{"formula": "α-zirconium", "sg": "P6₃/mmc", "case": "at 6 gigapascals", "xc": "DFT (r2SCAN)", "electron-phonon resistivity at 300 K [μΩ cm]": 41.3, "lab value": "Zr (hcp, P63/mmc) at ambient pressure: resistivity 40 μΩ cm (293 K)"}
{"formula": "ordered Sn₀.₂₅Si₀.₇₅C", "sg": "Amm2", "case": "+4.5% strain applied along the [001] axis", "xc": "DFT (PBE)", "maximum first-shell Si–neighbour separation r_max [Å]": 2.023, "strain averaged over the two transverse directions [%]": -1.063}
{"formula": "As2S3", "case": "sheet", "xc": "revTPSS", "electron effective mass [m_0]": 0.87}
{"formula": "Mn₂PtVO₆", "sg": "R3", "xc": "r2SCAN+rVV10", "net magnetic moment μ [μB per atom]": 0.00}
{"formula": "beryllium metaphosphate", "sg": "P6₁", "xc": "hybrid DFT (HSE06)", "computed Eg^dir [eV]": 8.26}
{"formula": "RbScSe₂", "sg": "R3̄m", "xc": "hybrid DFT (HSE06)", "computed E_gap [eV]": 2.30}
{"formula": "ZrP", "sg": "P63/mmc", "xc": "DFT (r2SCAN)", "density [g/cm³]": 5.29, "energy above the convex hull of competing phases [meV per atom]": 107, "cohesive energy [eV/atom]": 5.99, "electronic density of states at the Fermi level N(EF) [per eV per atom]": 0.52, "lab value": "ZrP (α, Fm-3m): density 5.43 g/cm³ (X-ray)"}
{"formula": "HfNbSiGe", "sg": "Pmmm", "xc": "PET-OMat-S (machine-learned potential)", "lowest optical phonon frequency at Γ (imaginary shown as negative) [cm-1]": -26.50}
{"formula": "2H-copper indium oxide", "sg": "P6₃/mmc", "xc": "DFT (PBEsol)", "lowest optical phonon frequency at Γ (imaginary shown as negative) [cm-1]": 36.91, "mean κ_lat (T = 300 K) [W m-1 K-1]": 25.72, "κph(300 K) perpendicular to the c axis [W m-1 K-1]": 21.81, "c-axis component of the lattice thermal conductivity tensor at 300 K [W m-1 K-1]": 33.54, "Tr(κL)/3 at 300 K with zero isotopic mass variance [W m-1 K-1]": 26.24}
{"formula": "CsCl-type RhMg", "sg": "Pm-3m", "xc": "DFT (r2SCAN)", "remark": "doubtful", "near-Fermi-level density of states (DOS, window half-width ≈ 0.2 eV) [states/eV per atom]": 0.484, "mean Fermi velocity ⟨vF⟩ [10⁵ m/s]": 7.452}
{"formula": "NaH₂BS₃O₁₂", "sg": "P1", "xc": "r2SCAN+rVV10", "volume [Å³/atom]": 11.5}
{"formula": "TaNi₆Al", "sg": "P4/mmm", "xc": "DFT (r2SCAN)", "density [g/cm³]": 10.14, "cohesive energy [eV/atom]": 5.34, "electronic density of states at the Fermi level N(EF) [per eV per atom]": 0.137}
{"formula": "ScPS4", "sg": "C2/m", "xc": "r2SCAN+D4", "E_form [eV/atom]": -1.08}
{"formula": "Nb3Zn", "sg": "Pm-3n", "xc": "DFT (r2SCAN)", "computed E_gap [eV]": 0.00}
{"formula": "MgAlBO₄", "sg": "Pnma", "xc": "DFT (r2SCAN)", "remark": "with a line 81% as strong at 1087 cm⁻¹", "ν of the strongest IR band within 770–1250 cm⁻¹ [cm-1]": 922}
{"formula": "Ti₄Be₃Si₃", "sg": "P2₁/m", "xc": "DFT (r2SCAN)", "elastic shear modulus [GPa]": 93, "elastic modulus [GPa]": 229}
{"formula": "K2HgCdSb2", "sg": "P-4m2", "xc": "r2SCANh", "density [g/cm³]": 5.47}
{"formula": "CoFeO(PO₄)", "sg": "Pnma", "xc": "a study of an altermagnet's splitting in HSE06 (with r2SCAN+U's k-mesh correction)", "remark": "from a coarse k-mesh", "average altermagnetic splitting ⟨ΔE⟩ from HSE06 [eV]": 0.013}
{"formula": "K2SiH6", "sg": "P63mc", "xc": "DFT (r2SCAN)", "density [g/cm³]": 1.65, "energy above the convex hull of competing phases [meV per atom]": 8, "cohesive energy [eV/atom]": 2.51}
{"formula": "Ag₃Hf₂F₁₄", "sg": "C2/m", "xc": "DFT (r2SCAN)", "density [g/cm³]": 5.51, "cohesive energy [eV/atom]": 4.51}
{"formula": "MgTi₂VO₆", "sg": "R3", "xc": "DFT (PBE)", "density [g/cm³]": 4.26, "cohesive energy [eV/atom]": 6.38}
{"formula": "Tl₆GeI₁₀", "sg": "P3̄1c", "xc": "hybrid DFT (HSE06)", "computed Eg^dir [eV]": 1.63}
{"formula": "TaSe2I2", "sg": "P-1", "xc": "the Bethe-Salpeter equation (on r2SCAN's bands)", "S1 exciton binding energy (BSE) [eV]": 0.304, "E(S1) − E(T1) [meV]": 103.5}
{"formula": "Mg2VO3", "sg": "C2/m", "xc": "r2SCAN+U", "max. atomic moment [μB]": 2.19, "saturation magnetisation μ_0M_s [T]": 0.00, "FM stabilisation energy against the most favourable competing order [meV per magnetic atom]": -197}